{"compound": "La2Bi2O4SeS", "space_group": "Pm", "method": "DFT (LDA)", "volume of the conventional unit cell [Å³]": 197.1, "number of atoms in the cell": 10, "volume per atom [Å³]": 19.71}
{"compound": "Sc-Pt-Cu-In compound ScPtCuIn", "space_group": "F-43m", "method": "DFT (LDA)", "volume of the conventional unit cell (Z = 4) [Å³]": 257.5}